Calculated properties

DFT-r2SCAN run on InSc₂S (space group No. 166) finished: density of states within about 0.2 eV of the Fermi level = 0.478 states/eV per atom, mean Fermi velocity = 4.386 10⁵ m/s, Drude plasma energy (mean over directions) = 3.780 eV, Drude plasma energy (in the basal plane) = 4.075 eV, Drude plasma energy (along c) = 3.106 eV, resistivity times mean free path, ρλ (mean over directions) = 17.30 10⁻¹⁶ Ω m²